* Al4Ga2NP2As3 [Cm]: r2SCAN volume of the conventional unit cell (Z = 2) 473.4 Å³
* orthorhombic KLi2P [Pmmn]: HSE06 cell volume 172.9 Å³, number of atoms in the cell 8